Computed values

Li₂MnF₅ (C2/c, monoclinic); r²SCAN+U; rigidity modulus 27.5 GPa; Young modulus 71.0 GPa; Poisson's ratio ν 0.29; theoretical density 3.24 g cm⁻³; K 55.4 GPa; AU 0.52
skutterudite Sn₃Ir₂S₃ (R3̄, rhombohedral); DFT-r2SCAN; E_f -0.56 eV atom⁻¹
tetragonal CuInSe₂(103)/tetragonal CuAlSe₂(103) interface, lattice match 2; r²SCAN+rVV10 with HSE06 band edges (remark: not checked against measurements); valence band step from CuAlSe₂ to CuInSe₂ 0.29 eV; conduction band step from CuAlSe₂ to CuInSe₂ -1.28 eV
AgAlSnSe₄ (Imma, orthorhombic); DFT-HSE06; cell volume per atom 24.1 Å3/atom